Calculated properties

Formula  Symmetry  Case  expt.  Functional  Remark  Result
Sr2Zn4Ga3Ge  P-4m2  -  -  DFT (r2SCAN)  -  dip position in the reflection spectrum 610 nm; reflectance R(λ_dip) 47 %
amorphous hafnium scandium oxynitride (Hf0.52Sc0.48O1.091N0.446)  -  -  -  r²SCAN+rVV10  a learned potential made the glass  mean Z*_Hf 4.83 e; mean Z*_N -3.20 e; mean Z*_O -2.63 e; mean Z*_Sc 3.76 e
FeScSi  Pnma  -  -  DFT (r2SCAN)  -  root-mean-square displacement of scandium atoms along a at 298 K 0.072 angstrom; r.m.s. amplitude of vibration of scandium parallel to the b axis at 298 K 0.073 angstrom; u_rms of Sc along c at 298 K 0.071 angstrom; root-mean-square displacement of iron atoms along a at 298 K 0.071 angstrom; r.m.s. amplitude of vibration of iron parallel to the b axis at 298 K 0.078 angstrom; u_rms of Fe along c at 298 K 0.069 angstrom
In4Sc2O9  P-3c1  -  -  G0W0@r²SCAN  -  minimum vertical gap from one-shot GW before the excitonic correction 4.54 eV
HfScN2  P63/mmc  -  -  DFT (r2SCAN)  -  solar absorptance of an opaque sample 51 %; daylight transmittance of a 10 nm film 61 %; width of the energy range where the principal components of Re ε differ in sign 0.00 eV; mean ε2 over 800–2500 nm (interband only, no Drude term) 7.6
Sn2AuPd2  P-3m1  -  -  DFT (r2SCAN)  -  average volume per atom 20 Å³/atom
TiNbV2N4  P3m1  -  -  TPSS  -  N(E) within ~0.2 eV of EF 0.482 states/eV per atom
LaPt2Ga2  P4/nmm  -  -  PET-OMAD-S (machine-learned potential)  -  lowest Γ-point phonon frequency excluding acoustic modes (imaginary reported as negative) 45.15 cm^-1
ScI4  P-1  -  -  r²SCAN+rVV10  -  Sc 3d electron count per atom (filled states) 1.7; I 5p electron count per atom (filled states) 5.2; centroid of the occupied I 5p PDOS (E_VBM = 0) -1.69 eV
CdCo2NbP3  Amm2  -  -  r²SCAN+rVV10  -  average volume per atom 14 Å³/atom
AlB3P2As2  Cmm2  -  -  r²SCAN-L  -  harmonic mean of the directional hole effective masses 0.276 m0
Zn4Au3AgCa2  P-4m2  -  -  DFT (r2SCAN)  -  spectral reflectance R(λ) at 450 nm 72 %; spectral reflectance R(λ) at 550 nm 74 %; spectral reflectance R(λ) at 633 nm 80 %; spectral reflectance R(λ) at 650 nm 80 %
Sb8Te9  R-3m  -  -  DFT (r2SCAN)  -  shear modulus μ 15 GPa; elastic modulus 38 GPa
PtLaCa2Sr  P4/mmm  neutral vacancy on the Pt sublattice (VPt), Pt-rich  -  DFT (r2SCAN)  -  unrelaxed formation energy E_f 2.80 eV; Δμ_tot 0.0 μB
TaCu2Al3  P4/mmm  on the lattice of TaCu2Zn3  -  DFT (r2SCAN)  -  product of resistivity and electron mean free path along the c direction 17.81 10⁻¹⁶ Ω m²
Bi2PrO4I  P4/mmm  -  -  hybrid DFT (HSE06)  4f levels left out  computed energy band gap 2.0 eV
CdMgSe2  P3m1  interstitial Se (Se_i), in the growth that favours it most  -  r²SCAN+rVV10 with HSE06 band edges  -  ΔHf (EF = E_VBM + Eg/2) 1.53 eV
AlGaPt6Ba2  R-3m  -  -  DFT (r2SCAN)  -  L* value 77; color coordinate a* 2; b* value -1; C* value in CIELAB color space 2
IrRuLaSi2  I-4m2  -  -  DFT (r2SCAN)  -  mean Bader atomic volume of lanthanum 20.1 Å3; mean Bader atomic volume of ruthenium 18.8 Å3; mean Bader atomic volume of iridium 22.4 Å3; mean Bader atomic volume of silicon 13.8 Å3
Ga3V4Sc2C3  C2/c  -  -  DFT (r2SCAN)  -  Sc 3d electron count per atom (filled states) 1.9; Sc 3d-band center vs. EF (occupied states) -2.56 eV; V 3d electron count per atom (filled states) 3.8; V 3d-band center vs. EF (occupied states) -2.59 eV; Ga 4s electron count per atom (filled states) 1.1; Ga 4s-band center vs. EF (occupied states) -7.10 eV
AlCoNiAg  Pmmm  -  -  TM  -  magnetic moment 0.3 μB per atom
SnPt  Pnma  -  -  DFT (r2SCAN)  -  L* value 82; color coordinate a* -4; b* value 3; C* value in CIELAB color space 4
Ga2Pd4Ca  P42/mnm  -  -  DFT (r2SCAN)  -  plasma frequency ωp 4.52 eV; root-mean-square Fermi velocity 5.98 ×10⁵ m/s; interconnect figure of merit ρλ 15.5 ×10⁻¹⁶ Ω m²; lowest Drude plasma frequency 4.13 eV; max. plasma freq. 5.22 eV; ρ0λ along the best axis 11.6 ×10⁻¹⁶ Ω m²
AlScTe3  Ama2  -  -  r²SCAN+rVV10 shifted to the HSE06 gap  -  n∞ 2.81; electronic part of the relative permittivity (εel) 7.91; RI at 589 nm 3.41; birefringence in the long-wavelength limit 0.223; refractive-index anisotropy at 589 nm 0.493; optical absorption edge at 1 μm⁻¹ (direct transitions only) 1.62 eV
RhFrF6  R-3  -  -  r²SCAN + spin-orbit coupling  -  orbital magnetic moment of fluorine with spins along c 0.004 μB; m_orb(Rh) for M ∥ a 0.144 μB
Pb2(CO3)(S2O3)  Pnma  -  -  r²SCAN + spin-orbit coupling  -  valence-band spin splitting Δv 0.00 meV; valence-band spin-splitting strength αv 0.00 eV Å; spin-splitting energy ΔE (CB) 0.00 meV; spin-splitting parameter α of the conduction band 0.00 eV Å
AuPd2V  P4/mmm  -  -  DFT-LDA  -  K0 217 GPa
IrMoV6  Amm2  -  -  DFT (r2SCAN)  -  partial DOS of V 3d states at EF per eV and V atom 0.78; partial DOS of Mo 4d states at EF per eV and Mo atom 0.36; partial DOS of Ir 5d states at EF per eV and Ir atom 0.20
Sn3ZnIr2Ba2  Cm  -  -  DFT (r2SCAN)  -  bulk resistivity times mean free path along the axis where the product is largest 50.3 ×10⁻¹⁶ Ω m²
PtNi3  C2/m  -  Ni0.75Pt0.25 (alloy): saturation moment per atom = 0.44 μB  PBEsol+SOC  -  magnetic moment 0.5 μB per atom
NpCsCl6  R-3m  -  -  r²SCAN+rVV10 shifted to the HSE06 gap  -  no(589 nm) 1.89; refractive index for 589 nm light polarised parallel to the c-axis 1.92
Zr2CO2  P-3m1  -  -  r²SCAN+rVV10  -  average volume per atom 12 Å³/atom